r²SCAN+rVV10 predicts that trigonal Br6 Ca1 K1 Tm1 (P-31c, no. 163) has a potassium 3p occupation number per atom of 6.0, a normalized first moment of the occupied K 3p projected density of states about the VBM of -11.58 eV, a thulium 5d occupation number per atom of 1.7, a bromine 4p occupation number per atom of 5.6 and a normalized first moment of the occupied Br 4p projected density of states about the VBM of -1.06 eV.
r²SCAN+rVV10 predicts that orthorhombic Cu1 Se3 Te1 Tl1 (Cmcm, no. 63) has a mean atoms-in-molecules (AIM) basin volume for Tl of 28.3 Å3, a mean atoms-in-molecules (AIM) basin volume for Cu of 13.6 Å3, a mean atoms-in-molecules (AIM) basin volume for Te of 22.9 Å3 and a mean atoms-in-molecules (AIM) basin volume for Se of 27.4 Å3.
PBEsol+DMFT gives tetragonal Hf1 Nb1 Sn1 Ti1 (P4mm, no. 99) (-1.6% isotropic strain within the (001) plane) a calculated band gap Eg of 0.00 eV.
r²SCAN with HSE06 band edges gives a sulfur-for-fluorine substitution in monoclinic F5 Li1 Ti1 (C2/c, no. 15) (Wyckoff 4e, x = 0, y = 0.93, z = 0.25) (remark: further charges may be stable) a 300 K emission peak width (FWHM) for capture of a VBM hole by the -1 charge state of 0.79 eV.
r²SCAN+rVV10 shifted to the HSE06 gap predicts that ammonium fluoride-I has a direct absorption onset at α = 1 μm⁻¹ of 8.31 eV, a calculated excess of the optical onset over the energy gap of 0.47 eV, a direct absorption onset at α = 10 μm⁻¹ of 8.63 eV, a 589 nm absorption coefficient due to k-conserving transitions of 0.00 per μm and an ideal solar conversion efficiency of a 0.5 micron thick PV cell without phonon-assisted absorption of 0.0 %.
r²SCAN+rVV10 with HSE06 band edges gives Zn vacancy in stannite Cu2ZnSiTe4 (I-42m) (remark: further charges may be stable) a (0/-) charge transition level above the VBM of 0.04 eV, a (0/-) charge transition level below the CBM of 0.99 eV, a (-/2-) charge transition level above the VBM of 0.16 eV and a (-/2-) charge transition level below the CBM of 0.87 eV.
DFT-r2SCAN predicts that tetragonal Sc5 Se4 Sn1 (I4/m, no. 87) has a Sc-3d N(EF) per eV per Sc atom of 0.83, a Sn-5s N(EF) per eV per Sn atom of 0.006, a Sn-5p N(EF) per eV per Sn atom of 0.15 and a Se-4p N(EF) per eV per Se atom of 0.057.
DFT-r2SCAN gives monoclinic Mg3 O8 Ta2 (C2/c, no. 15) (300 K) a median mean free path of heat carriers of 52 nm, a median phonon group velocity (heat-carrying modes) of 2.6 km s⁻¹ and a median lifetime of the phonons responsible for heat conduction of 19 ps.
DFT-HSE06 predicts that Li2Al2TeSe3 (C2) has a frequency of the highest optical mode at Γ in the computed cell of 377.7 cm-1 and an excess enthalpy over a mechanical mixture of I-42d LiAlSe2 and I-42d LiAlTe2 of 10.21 meV atom⁻¹.
DFT-r2SCAN predicts that rhombohedral Au1 Ba1 Pd1 Zn1 (R3m, no. 160) has a Pd NQCC (absolute value) of 110 MHz, a position of the highest-frequency peak in the palladium NQR spectrum of 32.9 MHz, an EFG tensor eigenvalue Vzz for Zn of 7.56 ×10²¹ V/m², a Zn quadrupolar asymmetry parameter ηQ of 0.00, a Zn NQCC (absolute value) of 22.3 MHz and a position of the highest-frequency peak in the zinc NQR spectrum of 6.69 MHz.
r²SCAN+rVV10 gives the P63/mmc Lu (0001)/P-3m1 ZrTe2 (0001) interface a work per unit area to separate the interface into two free surfaces of 1.87 J/m², a shortest interatomic distance across the interface of 2.90 Å and a contact potential difference of -1.47 eV.
DFT-r2SCAN gives ThP7 (P212121) an elastic tensor component C11 of 144 GPa, an elastic tensor component C12 of 47.7 GPa, an elastic tensor component C13 of 51.0 GPa, an elastic tensor component C22 of 161 GPa, an elastic tensor component C23 of 32.3 GPa and an elastic tensor component C33 of 207 GPa.
r²SCAN with spin–orbit coupling gives holes in Ge3Te2Se (P-3m1) (remark: The undoped crystal's own electrons and holes change the coefficient by 10 μV/K or more up to 10¹⁸ per cm³ at 300 K, up to 10¹⁹ at 600 K and up to 10²⁰ at 900 K, and the second set's often at heavier doping and lower temperature too. Those values hang on the gap, and on giving electrons and holes the same relaxation time. r2SCAN usually makes a gap too narrow. HSE06 gives these bands a gap of 0.29 eV) a 600 K Seebeck coefficient when doped to 1e+18 carriers per cubic centimeter of 84 μV K⁻¹, a 600 K Seebeck coefficient when doped to 1e+19 carriers per cubic centimeter of 150 μV K⁻¹ and a 600 K Seebeck coefficient when doped to 1e+20 carriers per cubic centimeter of 152 μV K⁻¹.
DFT-r2SCAN predicts that orthorhombic Ga8 Ir3 La3 (Immm, no. 71) has a mean atoms-in-molecules (AIM) basin volume for La of 21.1 Å3, a mean atoms-in-molecules (AIM) basin volume for Ir of 22.0 Å3 and a mean atoms-in-molecules (AIM) basin volume for Ga of 17.7 Å3.
PET-OMat-S (machine-learned potential) predicts that tetragonal C1 Cu1 Y1 (P42/mmc, no. 131) has a compression modulus of 118 GPa.
DFT-r2SCAN predicts that tetragonal Ba1 Cu8 Zn4 (I4/mmm, no. 139) has a real part of the dielectric constant at a wavelength of 633 nm of -17 and an imaginary part of the relative permittivity at 633 nm of 13.
r²SCAN+U shifted to the HSE06 gap predicts that rhombohedral lanthanum chromium borate (R32, no. 155) has a no(589 nm) of 1.95 and a refractive index for 589 nm light polarised parallel to the c-axis of 1.87.
DFT-r2SCAN predicts that tetragonal Cu8 Ge1 (I4/mmm, no. 139) has a fraction of the positive contribution to thermal expansion canceled by modes with negative Grüneisen parameters at 300 K (r2SCAN) of 0.00 %, a r2SCAN full-QHA average linear CTE at 300 K of 18.4 ppm/K and an absolute deviation from 8 × 10⁻⁶/K of the average CLTE between 300 and 1000 K, calculated with r²SCAN of 9.17 ppm/K.
DFT-r2SCAN gives cubic hafnium tungstate (100) (2 O termination above O and W) an occupied surface-state energy relative to the VBM of 0.83 eV, a lowest empty surface level below the bottom of the conduction band of 0.12 eV and a directionally averaged tensile surface stress of 0.6 N/m.
DFT-r2SCAN predicts that MgAg2Ga2 (I4/mmm) has a reflectance at 450 nm of 77 %, a reflectance at 550 nm of 74 %, a reflectance at 633 nm of 77 % and a reflectance at 650 nm of 77 %.
DFT-r2SCAN gives trigonal Ge12 Si3 Sn1 (P3m1, no. 156) (+1.5% isotropic strain within the (0001) plane) a lowest zone-centre optic mode frequency (negative when imaginary) of 33.94 cm-1.
r²SCAN+rVV10 shifted to the HSE06 gap predicts that monoclinic C4H6CuO6 (P21/c, no. 14) has a n∞ of 1.60, a high-frequency relative permittivity of 2.56, a n at 589 nm of 1.62, a long-wavelength Δn of 0.211, a birefringence at a wavelength of 589 nm of 0.224 and a V-number of 53.
DFT-r2SCAN gives AuSiNS (C2/c) a mean atomic volume of 17.2 Å³ per atom.
r²SCAN+rVV10 with HSE06 band edges gives an antimony-for-germanium substitution in orthorhombic Ag2 Ba1 Ge1 Se4 (I222, no. 23) (in the growth regime where the defect forms most readily) a ΔEf(q = -1) with the Fermi energy at the VBM of 1.16 eV.